DFT results

cubic Y2O3 (Ia-3), Hf on Y's site next to interstitial H; PBE0; (+2/0) charge transition level above the VBM: 3.55 eV; (0/-1) charge transition level above the VBM: 5.74 eV
orthorhombic C3H20N4S10 (#42); HSE06+D3(BJ); computed minimum vertical band gap: 2.456 eV
cubic Th2C (#227), (111) surface plane; r2SCAN; workfunction: 3.5 eV
Ti4ZnC2S (P-6m2); r2SCAN; ΔE_f: -1.0 eV per atom
monoclinic Li2US3 (#12); SevenNet-0 (machine-learned potential); V/N: 20 Å³/atom
rhombohedral Cu3Zr3Te8 (#166); r2SCAN, with independent particles; film extinction coefficient at 365 nm: 1.26; Re(ñ) of the film at 365 nm: 2.72
trigonal W2V2S7Se (#156), Vac_V^{×} defect (next to 6 S), 36-atom host supercell; r2SCAN+D3(BJ) (remark: doubtful); spin polarisation near the Fermi level: -5.36 %; total spin magnetic moment of the cell: 3.556 μ_B
hexagonal CaPtP (#194); LDA; ΔE_f: -1.2 eV per atom
crystalline Zr3HfC4/amorphous HfO2, interfacial oxygen 7 nm⁻²; r2SCAN (remark: a learned potential made the glass; this method failed its lab check); effective work function: 3.556 eV
ZnCo2F6 (P-31m); r2SCAN+U; square root of the per-axis mean-square displacement (MSD) of Zn at 0 K: 0.041 Å; square root of the per-axis mean-square displacement (MSD) of Co at 0 K: 0.042 Å; square root of the per-axis mean-square displacement (MSD) of F at 0 K: 0.061 Å
tetragonal MnAu2 (#139); r2SCAN with spin–orbit coupling; magnetic anisotropy constant K: -3.27 MJ/m³; magnetic anisotropy ΔE: -1.0 meV per magnetic atom; spin magnetisation: 0.98 T; vs measured: saturation moment per atom = 1.13 μB (tetragonal, in a saturating field, field-induced ferromagnetic state, fields up to 300 kOe, pulsed-field magnetization)
tetragonal Cu3NbO4 (#121); r2SCAN; Cu-3d N(E_F) per eV per Cu atom: 0.079; Nb-4d N(E_F) per eV per Nb atom: 0.004; O-2p N(E_F) per eV per O atom: 0.015